Computed values

When aragonite-type SrCO3 is calculated with PBE0, the conventional cell volume is 261.8 Å³ and the number of formula units Z is 4.
We ran DFT (r2SCAN) on monoclinic SrAl3Ge2 (P2/m, #10) and found that its unit cell volume is 1596 Å³ and its number of atoms in the cell is 72.
When beta1-Cu3Al is calculated with PET-OMAD-S (machine-learned potential), the unit cell volume is 191.9 Å³ and the number of formula units Z is 4.
We ran DFT (r2SCAN) on tetragonal CaZnBiF (P4/nmm, #129) and found that its unit cell volume (Z = 2) is 166.6 Å³.
When tetragonal ZrTaGa4Al6 (I-42m, #121) is calculated with PET-OMat-S (machine-learned potential), the volume of the conventional unit cell is 424.7 Å³ and the number of formula units Z is 2.
We ran DFT (r2SCAN) on tetragonal ErFe4Al8 (I4/mmm, #139) and found that its conventional cell volume is 376.5 Å³ and its number of atoms in the cell is 26.
We ran DFT (PBEsol) on orthorhombic LaGaSe2 (Pmc2_1, #26) and found that its unit cell volume is 191.6 Å³, its number of formula units Z is 2 and its volume per atom is 23.95 Å³.
When tetragonal AgHg2AlSe4 (I-42m, #121) is calculated with r2SCAN+rVV10, the unit cell volume is 424.8 Å³, the number of atoms in the cell is 16 and the volume per atom is 26.55 Å³.